Calculated properties

HSE06 hybrid DFT run on RaPbSO6 (P312) finished: unit cell volume (Z = 1) = 135.3 Å³
rev-vdW-DF2 run on 1T-HfTe2 (P-3m1, no. 164) finished: unit cell volume (3 atoms) = 89.70 Å³
r2SCAN+rVV10 run on MgInO(PO4) (Pnma, no. 62) finished: unit cell volume (32 atoms) = 383.4 Å³
EAM (force field) run on Pt4PdCo7 (P-1, no. 2) finished: unit cell volume = 151.0 Å³, number of atoms in the cell = 12, volume per atom = 12.58 Å³
r2SCAN meta-GGA run on Sr4NiS6 (R-3c, no. 167) finished: unit cell volume (hexagonal axes) = 1570 Å³, number of formula units Z = 6, volume per atom = 23.78 Å³
PBE+D3(BJ) run on TaWS2Se2 (Pm, no. 6) finished: unit cell volume (Z = 1) = 115.7 Å³, volume per atom = 19.28 Å³
r2SCAN+rVV10 run on Ba2AgAlS4 (P21/c, no. 14) finished: unit cell volume (Z = 4) = 810.6 Å³
DFT-LDA run on Ba2Au4SiGeS4Se4 (P2, no. 3) finished: unit cell volume = 386.9 Å³, number of formula units Z = 1